Crystal  Space group  Case  Method  Remark  Result
Zn<sub>2</sub>Ti<sub>3</sub>O<sub>8</sub>  C2/m  conduction electrons  HSE06 + spin-orbit coupling  -  absolute Seebeck coefficient S(T = 600 K) at doping level N = 1e+18 cm⁻³ -663 μV/K; absolute Seebeck coefficient S(T = 600 K) at doping level N = 1e+19 cm⁻³ -465 μV/K; absolute Seebeck coefficient S(T = 600 K) at doping level N = 1e+20 cm⁻³ -273 μV/K; absolute Seebeck coefficient S(T = 600 K) at doping level N = 1e+21 cm⁻³ -116 μV/K
TbAgSe<sub>2</sub>  I4<sub>1</sub>md  hole-type charge carriers  HSE  -  absolute Seebeck coefficient S(T = 600 K) at doping level N = 1e+18 cm⁻³ 628 μV/K; absolute Seebeck coefficient S(T = 600 K) at doping level N = 1e+19 cm⁻³ 429 μV/K; absolute Seebeck coefficient S(T = 600 K) at doping level N = 1e+20 cm⁻³ 234 μV/K; absolute Seebeck coefficient S(T = 600 K) at doping level N = 1e+21 cm⁻³ 61 μV/K
MgSnTeO<sub>6</sub>  P321  hole-type charge carriers  HSE06 + spin-orbit coupling  The holes are so heavy that they may hop rather than move in bands, which the calculation assumes  absolute Seebeck coefficient S(T = 600 K) at doping level N = 1e+18 cm⁻³ 857 μV/K; absolute Seebeck coefficient S(T = 600 K) at doping level N = 1e+19 cm⁻³ 659 μV/K; absolute Seebeck coefficient S(T = 600 K) at doping level N = 1e+20 cm⁻³ 460 μV/K; absolute Seebeck coefficient S(T = 600 K) at doping level N = 1e+21 cm⁻³ 261 μV/K
chalcopyrite MgSnAs<sub>2</sub>  -  conduction electrons  HSE06 + spin-orbit coupling  -  absolute Seebeck coefficient S(T = 600 K) at doping level N = 1e+18 cm⁻³ -294 μV/K; absolute Seebeck coefficient S(T = 600 K) at doping level N = 1e+19 cm⁻³ -126 μV/K; absolute Seebeck coefficient S(T = 600 K) at doping level N = 1e+20 cm⁻³ -69 μV/K
Sb<sub>2</sub>Se<sub>2</sub>S  R-3m  conduction electrons  HSE06 + spin-orbit coupling  -  absolute Seebeck coefficient S(T = 600 K) at doping level N = 1e+18 cm⁻³ -174 μV/K; absolute Seebeck coefficient S(T = 600 K) at doping level N = 1e+19 cm⁻³ -170 μV/K; absolute Seebeck coefficient S(T = 600 K) at doping level N = 1e+20 cm⁻³ -81 μV/K
BaTiN2  P4/nmm  electrons  r²SCAN + spin-orbit coupling  The undoped crystal's own electrons and holes change the coefficient by 10 μV/K or more up to 10¹⁸ per cm³ at 900 K, and the second set's often at heavier doping and lower temperature too. Those values hang on the gap, and on giving electrons and holes the same relaxation time. r2SCAN usually makes a gap too narrow. HSE06 gives these bands a gap of 1.74 eV  absolute Seebeck coefficient S(T = 600 K) at doping level N = 1e+18 cm⁻³ -518 μV/K; absolute Seebeck coefficient S(T = 600 K) at doping level N = 1e+19 cm⁻³ -320 μV/K; absolute Seebeck coefficient S(T = 600 K) at doping level N = 1e+20 cm⁻³ -127 μV/K
CuGaI<sub>4</sub>  I-4  hole-type charge carriers  HSE06 + spin-orbit coupling  -  absolute Seebeck coefficient S(T = 600 K) at doping level N = 1e+18 cm⁻³ 643 μV/K; absolute Seebeck coefficient S(T = 600 K) at doping level N = 1e+19 cm⁻³ 445 μV/K; absolute Seebeck coefficient S(T = 600 K) at doping level N = 1e+20 cm⁻³ 254 μV/K; absolute Seebeck coefficient S(T = 600 K) at doping level N = 1e+21 cm⁻³ 98 μV/K
gamma-ErH3  -  n-type carriers  HSE  -  absolute Seebeck coefficient S(T = 600 K) at doping level N = 1e+18 cm⁻³ -14 μV/K; absolute Seebeck coefficient S(T = 600 K) at doping level N = 1e+19 cm⁻³ -190 μV/K; absolute Seebeck coefficient S(T = 600 K) at doping level N = 1e+20 cm⁻³ -104 μV/K
BiIrTe  P2<sub>1</sub>3  conduction electrons  r²SCAN + spin-orbit coupling  The undoped crystal's own electrons and holes change the coefficient by 10 μV/K or more up to 10¹⁸ per cm³ at 600 K and up to 10¹⁹ at 900 K, and the second set's often at heavier doping and lower temperature too. Those values hang on the gap, and on giving electrons and holes the same relaxation time. r2SCAN usually makes a gap too narrow. HSE06 gives these bands a gap of 0.86 eV  absolute Seebeck coefficient S(T = 600 K) at doping level N = 1e+18 cm⁻³ -361 μV/K; absolute Seebeck coefficient S(T = 600 K) at doping level N = 1e+19 cm⁻³ -467 μV/K; absolute Seebeck coefficient S(T = 600 K) at doping level N = 1e+20 cm⁻³ -286 μV/K; absolute Seebeck coefficient S(T = 600 K) at doping level N = 1e+21 cm⁻³ -133 μV/K
Li<sub>2</sub>AlO(BO<sub>3</sub>)  P2<sub>1</sub>/c  conduction electrons  HSE06 + spin-orbit coupling  -  absolute Seebeck coefficient S(T = 600 K) at doping level N = 1e+18 cm⁻³ -512 μV/K; absolute Seebeck coefficient S(T = 600 K) at doping level N = 1e+19 cm⁻³ -316 μV/K; absolute Seebeck coefficient S(T = 600 K) at doping level N = 1e+20 cm⁻³ -138 μV/K
Cu2BeSnSe4  I-4  electrons  r²SCAN + spin-orbit coupling  The undoped crystal's own electrons and holes change the coefficient by 10 μV/K or more up to 10¹⁸ per cm³ at 600 K and up to 10¹⁹ at 900 K, and the second set's often at heavier doping and lower temperature too. Those values hang on the gap, and on giving electrons and holes the same relaxation time. r2SCAN usually makes a gap too narrow. HSE06 gives these bands a gap of 1.12 eV  absolute Seebeck coefficient S(T = 600 K) at doping level N = 1e+18 cm⁻³ -387 μV/K; absolute Seebeck coefficient S(T = 600 K) at doping level N = 1e+19 cm⁻³ -264 μV/K; absolute Seebeck coefficient S(T = 600 K) at doping level N = 1e+20 cm⁻³ -133 μV/K; absolute Seebeck coefficient S(T = 600 K) at doping level N = 1e+21 cm⁻³ -48 μV/K
SiO<sub>2</sub>  Ibam  conduction electrons  r²SCAN + spin-orbit coupling  -  absolute Seebeck coefficient S(T = 600 K) at doping level N = 1e+18 cm⁻³ -496 μV/K; absolute Seebeck coefficient S(T = 600 K) at doping level N = 1e+19 cm⁻³ -301 μV/K; absolute Seebeck coefficient S(T = 600 K) at doping level N = 1e+20 cm⁻³ -126 μV/K
Ba2Ca2BiPO  I4mm  holes  r²SCAN + spin-orbit coupling  The undoped crystal's own electrons and holes change the coefficient by 10 μV/K or more up to 10¹⁸ per cm³ at 300 K, up to 10¹⁹ at 600 K and up to 10¹⁹ at 900 K, and the second set's often at heavier doping and lower temperature too. Those values hang on the gap, and on giving electrons and holes the same relaxation time. r2SCAN usually makes a gap too narrow. HSE06 gives these bands a gap of 0.37 eV  absolute Seebeck coefficient S(T = 600 K) at doping level N = 1e+18 cm⁻³ 48 μV/K; absolute Seebeck coefficient S(T = 600 K) at doping level N = 1e+19 cm⁻³ 228 μV/K; absolute Seebeck coefficient S(T = 600 K) at doping level N = 1e+20 cm⁻³ 108 μV/K
MgP<sub>4</sub>  P2<sub>1</sub>/c  hole-type charge carriers  HSE06 + spin-orbit coupling  -  absolute Seebeck coefficient S(T = 600 K) at doping level N = 1e+18 cm⁻³ 617 μV/K; absolute Seebeck coefficient S(T = 600 K) at doping level N = 1e+19 cm⁻³ 422 μV/K; absolute Seebeck coefficient S(T = 600 K) at doping level N = 1e+20 cm⁻³ 247 μV/K; absolute Seebeck coefficient S(T = 600 K) at doping level N = 1e+21 cm⁻³ 95 μV/K
PbC<sub>12</sub>N<sub>4</sub>H<sub>10</sub>Cl<sub>2</sub>  P-1  hole-type charge carriers  HSE06 + spin-orbit coupling  -  absolute Seebeck coefficient S(T = 600 K) at doping level N = 1e+18 cm⁻³ 732 μV/K; absolute Seebeck coefficient S(T = 600 K) at doping level N = 1e+19 cm⁻³ 534 μV/K; absolute Seebeck coefficient S(T = 600 K) at doping level N = 1e+20 cm⁻³ 335 μV/K; absolute Seebeck coefficient S(T = 600 K) at doping level N = 1e+21 cm⁻³ 130 μV/K
Ca4Mg[B4O6(OH)6](CO3)2  C2/m  electrons  r²SCAN + spin-orbit coupling  -  absolute Seebeck coefficient S(T = 600 K) at doping level N = 1e+18 cm⁻³ -650 μV/K; absolute Seebeck coefficient S(T = 600 K) at doping level N = 1e+19 cm⁻³ -452 μV/K; absolute Seebeck coefficient S(T = 600 K) at doping level N = 1e+20 cm⁻³ -255 μV/K; absolute Seebeck coefficient S(T = 600 K) at doping level N = 1e+21 cm⁻³ -65 μV/K
BiScO3  R3c  electrons  r²SCAN + spin-orbit coupling  -  absolute Seebeck coefficient S(T = 600 K) at doping level N = 1e+18 cm⁻³ -648 μV/K; absolute Seebeck coefficient S(T = 600 K) at doping level N = 1e+19 cm⁻³ -450 μV/K; absolute Seebeck coefficient S(T = 600 K) at doping level N = 1e+20 cm⁻³ -257 μV/K; absolute Seebeck coefficient S(T = 600 K) at doping level N = 1e+21 cm⁻³ -93 μV/K
α-quartz-type GaAsO4  P3121  electrons  r²SCAN + spin-orbit coupling  -  absolute Seebeck coefficient S(T = 600 K) at doping level N = 1e+18 cm⁻³ -475 μV/K; absolute Seebeck coefficient S(T = 600 K) at doping level N = 1e+19 cm⁻³ -280 μV/K; absolute Seebeck coefficient S(T = 600 K) at doping level N = 1e+20 cm⁻³ -112 μV/K
L-LiTa<sub>3</sub>O<sub>8</sub>  -  hole-type charge carriers  HSE06 + spin-orbit coupling  -  absolute Seebeck coefficient S(T = 600 K) at doping level N = 1e+18 cm⁻³ 749 μV/K; absolute Seebeck coefficient S(T = 600 K) at doping level N = 1e+19 cm⁻³ 551 μV/K; absolute Seebeck coefficient S(T = 600 K) at doping level N = 1e+20 cm⁻³ 354 μV/K; absolute Seebeck coefficient S(T = 600 K) at doping level N = 1e+21 cm⁻³ 167 μV/K
LaTiO<sub>2</sub>N  I2<sub>1</sub>2<sub>1</sub>2<sub>1</sub>  hole-type charge carriers  r²SCAN + spin-orbit coupling  -  absolute Seebeck coefficient S(T = 600 K) at doping level N = 1e+18 cm⁻³ 682 μV/K; absolute Seebeck coefficient S(T = 600 K) at doping level N = 1e+19 cm⁻³ 484 μV/K; absolute Seebeck coefficient S(T = 600 K) at doping level N = 1e+20 cm⁻³ 287 μV/K; absolute Seebeck coefficient S(T = 600 K) at doping level N = 1e+21 cm⁻³ 102 μV/K
Ni2In-type SrH<sub>2</sub>  -  conduction electrons  HSE06 + spin-orbit coupling  -  absolute Seebeck coefficient S(T = 600 K) at doping level N = 1e+18 cm⁻³ -592 μV/K; absolute Seebeck coefficient S(T = 600 K) at doping level N = 1e+19 cm⁻³ -395 μV/K; absolute Seebeck coefficient S(T = 600 K) at doping level N = 1e+20 cm⁻³ -205 μV/K; absolute Seebeck coefficient S(T = 600 K) at doping level N = 1e+21 cm⁻³ -65 μV/K
K2Sn(OH)6  R-3  electrons  HSE06 + spin-orbit coupling  -  absolute Seebeck coefficient S(T = 600 K) at doping level N = 1e+18 cm⁻³ -475 μV/K; absolute Seebeck coefficient S(T = 600 K) at doping level N = 1e+19 cm⁻³ -280 μV/K; absolute Seebeck coefficient S(T = 600 K) at doping level N = 1e+20 cm⁻³ -111 μV/K
Hf2ZrPd4Sb4  I-42m  holes  r²SCAN + spin-orbit coupling  The undoped crystal's own electrons and holes change the coefficient by 10 μV/K or more up to 10¹⁹ per cm³ at 900 K, and the second set's often at heavier doping and lower temperature too. Those values hang on the gap, and on giving electrons and holes the same relaxation time. HSE06 gives these bands a gap of 0.93 eV  absolute Seebeck coefficient S(T = 600 K) at doping level N = 1e+18 cm⁻³ 685 μV/K; absolute Seebeck coefficient S(T = 600 K) at doping level N = 1e+19 cm⁻³ 494 μV/K; absolute Seebeck coefficient S(T = 600 K) at doping level N = 1e+20 cm⁻³ 299 μV/K; absolute Seebeck coefficient S(T = 600 K) at doping level N = 1e+21 cm⁻³ 120 μV/K
Na<sub>5</sub>GaGe<sub>2</sub>  P2<sub>1</sub>/m  hole-type charge carriers  r²SCAN + spin-orbit coupling  The undoped crystal's own electrons and holes change the coefficient by 10 μV/K or more up to 10¹⁹ per cm³ at 600 K and up to 10²⁰ at 900 K, and the second set's often at heavier doping and lower temperature too. Those values, of which some even have their sign reversed, hang on the gap, and on giving electrons and holes the same relaxation time. r2SCAN usually makes a gap too narrow. HSE06 gives these bands a gap of 0.38 eV  absolute Seebeck coefficient S(T = 600 K) at doping level N = 1e+18 cm⁻³ -64 μV/K; absolute Seebeck coefficient S(T = 600 K) at doping level N = 1e+19 cm⁻³ 463 μV/K; absolute Seebeck coefficient S(T = 600 K) at doping level N = 1e+20 cm⁻³ 308 μV/K; absolute Seebeck coefficient S(T = 600 K) at doping level N = 1e+21 cm⁻³ 145 μV/K